Q: What does DFT-PBEsol give for YCsTe2 (No. 160)?
A: The total (electronic + ionic) dielectric constant is 13.

Task: estimate the r2SCAN+rVV10 result for NbAs (001) on a Ti4O5 (001) substrate.
Answer: shortest interfacial contact distance 2.28 Å and contact potential difference Φ(NbAs) − Φ(Ti4O5) 2.32 eV

Task: estimate the TM result for ZnInAsSe (R3m) (-0.5% biaxial strain in the (0001) plane).
Answer: E(ε) − E(0) 0.418 meV atom⁻¹ and mean biaxial stress (tension positive) -0.583 GPa

Task: estimate the r2SCAN+rVV10 result for RuCoCu2Al2 (Fmm2).
Answer: density of electronic states g(E) within roughly 0.2 eV on either side of the Fermi level 0.397 states/eV per atom, spin polarisation near the Fermi level -31.14 % and highest spin moment of any atom 1.955 μ_B

Task: estimate the DFT-r2SCAN result for BiCa4S2 (No. 63).
Answer: highest magnon speed 32 km s⁻¹

Q: What does r2SCAN+rVV10 with HSE06 band edges give for interstitial H in Sb4Se3S3 (Pmc21) (in the growth that favours it most)?
A: The E_form at the VBM (q = +1) is 0.03 eV and the E_form at the VBM (q = -1) is 2.25 eV.

Q: What does DFT-r2SCAN give for Mg3Pt2Hg (P4/mmm)?
A: The ρλ along the worst axis is 12.6 ×10⁻¹⁶ Ω m².

Q: What does DFT-PBEsol give for TaNb2Pd3 (P4/mmm)?
A: The density of electronic states g(E) within roughly 0.2 eV on either side of the Fermi level is 0.808 states/eV per atom, the Hill-averaged shear modulus GH is 89.45 GPa, the polycrystalline Young's modulus (Hill) is 236.1 GPa, the C11 is 396.9 GPa, the C12 is 97.31 GPa and the C13 is 155.8 GPa.

Task: estimate the DFT-r2SCAN result for Pb2VO8Se2Cl (No. 4).
Answer: occupation n_4p per Se atom 2.1, occupied Se 4p band center relative to the valence band maximum -4.83 eV, occupation n_3p per Cl atom 5.5, occupied Cl 3p band center relative to the valence band maximum -1.46 eV, occupation n_2p per O atom 4.8 and occupied O 2p band center relative to the valence band maximum -2.81 eV

Task: estimate the HSE06 + SOC result for tetragonal WO3 (No. 129).
Answer: σaa/τ at zero doping and T = 900 K 0.00089 ×10¹⁸ per Ω m s

Q: What does DFT-r2SCAN give for Zr2CrSrN4 (No. 63)?
A: The modulus of the chromium nuclear quadrupole coupling e²Qq/h is 10.7 MHz, the highest ν_NQR(Cr) is 5.35 MHz, the electric field gradient Vzz at Zr is 2.91 ×10²¹ V/m², the asymmetry parameter of the electric field gradient at Zr is 0.57, the modulus of the zirconium nuclear quadrupole coupling e²Qq/h is 12.4 MHz and the highest ν_NQR(Zr) is 3.52 MHz.

Task: estimate the DFT-r2SCAN result for Rh9MnMg2 (No. 123).
Answer: net magnetization 0.22 T and Fermi-level spin polarization 28 %